Simulation summary

Compound  Symmetry  System  Functional  Calculated energy gap [eV]
Fr2NbSeCl5  I4mm, tetragonal  [001] axis strained uniaxially by -1.5%  r2SCAN+SOC  1.80
Lu(OH)2Cl  P21/m, monoclinic  -  HSE06  6.38